DFT results

At the r²SCAN level, PrScSi (praseodymium scandium silicide) in I4/mmm shows a volume per atom of 24.9 Å^3/atom.
At the HSE06+D3(BJ) level, V₂Sn₂S₅Se₃ in Pm shows a total magnetic moment per atom of 0.18 μB/atom.
At the r2SCAN+D3(BJ) level, Li₂HfI₆ (lithium hafnium iodide) in P-31m (remark: without LO-TO splitting) shows a highest phonon wavenumber at q = 0 (without LO–TO splitting) of 243 cm-1.
According to r²SCAN, the Cr-Mn-Co compound CrMn₅Co₂ in I4/mmm has a site-projected magnetic moment of Cr of -3.05 μ_B and a site-projected magnetic moment of Co of 1.52 μ_B.
At the r²SCAN level, the Sr-Rh-Ga compound Sr₃Rh₄Ga₄ in I-43m shows an elastic shear modulus of 37 GPa and a Young's modulus (Y) of 97 GPa.
According to r2SCAN+rVV10 with HSE06 band edges, Ccce AuSn4(010) on P4/nmm Bi2OS2(001) (remark: this method failed a lab check: a barrier's change between two metals on one substrate) has an EF − Ev at the interface of 1.44 eV.
At the GGA-PBEsol level, Sc₂SbBi in P6₃/mmc ((0001) biaxial strain, ε∥ = +1.5%, ε⊥ = 0) shows a minimum optical phonon frequency ω_min at the Γ point (imaginary modes negative) of 55.41 cm-1.
According to r2SCAN and PBEsol+U, the Na-Eu-Sn compound Na₁₀EuSn₁₂ in I-43m has an elastic constant C11 of 34.7 GPa, an elastic constant C12 of 18.0 GPa and an elastic constant C44 of 16.2 GPa.
At the PET-OMat-S (machine-learned potential) level, the Co-Fe compound CoFe₇ in Fm-3m shows a volume per atom of 10.6 Å^3/atom.
According to HSE12, ThCr2Si2-type SrCo₂Si₂ (biaxially strained by +1% in the (001) plane) has a minimum optical phonon frequency ω_min at the Γ point (imaginary modes negative) of 153.9 cm-1.
According to HSE, C₁₀H₁₆CuIN₄S₂ in C2/c has a calculated Eg of 4.09 eV.
According to r2SCAN and r2SCAN+rVV10, AgAlSiSe₄ in I-4 has a frequency of the highest polar LO mode of 447 cm-1.
According to DFT-LDA, the Pd-Al compound Pd₂Al in I4/mcm has a calculated Eg of 0.00 eV.
According to r2SCAN+rVV10, Rb2AgPBr6 in Fm-3m has an energy above the hull (EAH) of 23 meV atom⁻¹, a cohesion energy of 2.75 eV atom⁻¹ and a volumetric mass density of 4.35 g/cm3.
According to OFR2, the V-Ru-Ga compound V₂Ru₂Ga in Cmcm has a D(E) averaged from about 0.2 eV below to about 0.2 eV above EF of 0.473 states/eV per atom.
At the r²SCAN level, the Co-Ru-Sn compound Co₂RuSn in Fm-3m shows a largest site-resolved magnetic moment of 1.76 μ_B, a magnetic polarization J of 1.06 T, a magnitude of the spin polarisation of the Fermi-level density of states of 37 % and a ferromagnetic stabilization energy relative to the lowest competing magnetic order of 107 meV per magnetic atom.